Q: What does r²SCAN with spin–orbit coupling give for p-type carriers in ScRhSi2 (scandium rhodium silicide) in Pnma (remark: The undoped crystal's own electrons and holes change the coefficient by 10 μV/K or more up to 10²¹ per cm³ at 300 K, up to 10²¹ at 600 K and up to 10²¹ at 900 K, and the second set's often at heavier doping and lower temperature too. Those values hang on the overlap, and on giving electrons and holes the same relaxation time. HSE06 gives these bands no gap)?
A: The highest power factor normalised by the relaxation time at 300 K is 0.043 ×10¹⁰ W/(m K² s), the highest power factor normalised by the relaxation time at 600 K is 0.49 ×10¹⁰ W/(m K² s) and the highest power factor normalised by the relaxation time at 900 K is 1.2 ×10¹⁰ W/(m K² s).

Task: estimate the HSE06 with spin–orbit coupling result for Sb2AsSe2 in C2/m.
Answer: undoped conductivity σ divided by scattering time τ at 300 K 0.0059 ×10¹⁸ per Ω m s, undoped conductivity σ divided by scattering time τ at 600 K 0.24 ×10¹⁸ per Ω m s and undoped conductivity σ divided by scattering time τ at 900 K 1.1 ×10¹⁸ per Ω m s